Task: estimate the HSE result for a thin (100)-oriented layer of Y2NBi (~11 Å thick, indexed on the ordered crystal's axes, outermost Y replaced by Lu) (remark: doubtful: the k-points may have missed a band edge, or a crossing of bands).
Answer: valence band maximum below the vacuum level 3.4 eV

Q: What does GLLB-SC give for thiophosphoryl fluoride (space group No. 31) (under an applied pressure of 8 GPa)?
A: The hole effective mass (harmonic mean over directions) is 1.488 m_e.

Task: estimate the r²SCAN+rVV10 result for C14H12N2NiO4 (space group P21/c).
Answer: electric field gradient V_zz at N 8.51 ×10²¹ V/m², (V_xx − V_yy)/V_zz at the N site 0.45, magnitude of C_Q(N) 4.21 MHz, highest pure quadrupole resonance frequency of nitrogen 3.62 MHz, electric field gradient V_zz at Ni -19.3 ×10²¹ V/m² and (V_xx − V_yy)/V_zz at the Ni site 0.34

Task: estimate the HSE06 with spin–orbit coupling result for Ba5Hf4S13 (space group No. 139).
Answer: undoped a-axis Seebeck coefficient at 900 K -557 μV/K